Simulation summary

1. tetragonal LiCu2TaSe4 (No. 121): vdW-DF-cx energy of exfoliation 19.5 meV/Å^2
2. Sc2PCl2 (P-3m1): r2SCAN+rVV10 energy of exfoliation 14.1 meV/Å^2
3. trigonal RhTeI (No. 156): r2SCAN+rVV10 energy of exfoliation 17.4 meV/Å^2
4. ZnBrCl (Pmm2): r2SCAN+rVV10 energy of exfoliation 12.2 meV/Å^2
5. Pd3Pb2Te2 (Pmmn): r2SCAN+rVV10 energy of exfoliation 36.4 meV/Å^2
6. Zr2CCl2 (R-3m): vdW-DF3-opt2 energy of exfoliation 16.9 meV/Å^2
7. RhTe3 (C2/m): DFT (LDA) energy of exfoliation 24.1 meV/Å^2
8. Sc2CBr2 (R-3m): r2SCAN+rVV10 energy of exfoliation 16.5 meV/Å^2
9. MoSeS (R-3m): r2SCAN+D4 energy of exfoliation 19.8 meV/Å^2
10. rhombohedral Pm2SnI2 (No. 166): vdW-DF3-opt2 energy of exfoliation 14.3 meV/Å^2
11. triclinic Pd2IBrCl2 (No. 1): r2SCAN+rVV10 energy of exfoliation 18.2 meV/Å^2
12. RhSCl (P63mc): r2SCAN+rVV10 energy of exfoliation 18.8 meV/Å^2